DFT (r2SCAN) predicts that KTeOF3 in P42/n has a mean phonon frequency (K) of 124 cm-1, a mean phonon frequency (Te) of 186 cm-1, a mean phonon frequency (O) of 462 cm-1 and a mean phonon frequency (F) of 245 cm-1.
DFT (r2SCAN) gives TaPt3 in Pmmn a mean phonon frequency (Ta) of 126 cm-1 and a mean phonon frequency (Pt) of 121 cm-1.
DFT (r2SCAN) predicts that orthorhombic BaB2S6 in No. 64 has a mean phonon frequency (Ba) of 67 cm-1, a mean phonon frequency (B) of 608 cm-1 and a mean phonon frequency (S) of 270 cm-1.
DFT (r2SCAN) gives monoclinic RbLa2NbO6 in No. 12 a mean phonon frequency (Rb) of 105 cm-1, a mean phonon frequency (La) of 136 cm-1, a mean phonon frequency (Nb) of 272 cm-1 and a mean phonon frequency (O) of 387 cm-1.
r2SCAN+rVV10 predicts that orthorhombic Ag3SbSe4 in No. 31 has a mean phonon frequency (Ag) of 72 cm-1, a mean phonon frequency (Sb) of 148 cm-1 and a mean phonon frequency (Se) of 135 cm-1.
DFT (r2SCAN) gives tetragonal ScGeSbO6 in No. 102 a mean phonon frequency (Sc) of 298 cm-1, a mean phonon frequency (Ge) of 267 cm-1, a mean phonon frequency (Sb) of 240 cm-1 and a mean phonon frequency (O) of 480 cm-1.